Calculated properties

Q: What does DFT-r2SCAN give for AlFeRu$_{2}$(110) [Fm-3m] (terminated by AlFeRu2 over AlFeRu2)?
A: The outward shift δz of outer Fe atoms with respect to mid-slab is -0.04 Å, the outward shift δz of outer Al atoms with respect to mid-slab is 0.06 Å and the outward shift δz of outer Ru atoms with respect to mid-slab is -0.08 Å.

Q: What does vdW-DF-cx give for AlInSc$_{6}$N$_{8}$ [P-42m]?
A: The calculated largest eigenvalue gap in the neighborhood of the Fermi level is 2.115 eV and the calculated occupied-unoccupied gap is 2.115 eV.